Computed values

[r2SCAN] Y4Co3 [P-3]: magnetization M = 0.00 μB per atom [experiment: Y4Co3 (phase not stated): saturation moment per atom = 0.013 μB (4.2 K, crystalline compound)]